Calculated properties

Co4InO8 in Cm, No. 8; r²SCAN+U; magnetic moment per formula unit: 1.00 μB
Ga2N7Zr7 in P4/nmm, No. 129; LDA; magnetic moment per formula unit: 0.00 μB
AtCl6Se6W in P-1, No. 2; r²SCAN+rVV10; magnetic moment: 0.00 μB per formula unit
perovskite NaO3Os; AM05 (remark: in its own antiferromagnetic order); net moment per formula unit: 0.00 μB
Co2Si2Th in I4/mmm, No. 139; r²SCAN; magnetic moment: 1.4 μB/formula unit
Ga4Ir3Ru in Im-3m, No. 229; r²SCAN; net moment: 0.00 μB/formula unit
Al4Cu5Ni in P3m1, No. 156; rev-vdW-DF2; total spin moment: 0.01 μB/formula unit
Be2CdTe4Zn in I-4, No. 82; r²SCAN+rVV10; total spin moment per formula unit: 0.00 μB
Cl4Cs2F2Mo in C2/m, No. 12; r²SCAN+U+rVV10; magnetic moment: 0.00 μB per formula unit
IrO3Ra in Pnma, No. 62; r²SCAN (remark: the magnetic order is undecided); magnetic moment per formula unit: 0.2 μB
Mg3Mn2FePt6 in Cmmm; LDA (remark: not the ground state); magnetic moment: 12.09 μB/formula unit
Ag2BaZn3 in P6/mmm, No. 191; r²SCAN; net magnetic moment: 0.00 μB/formula unit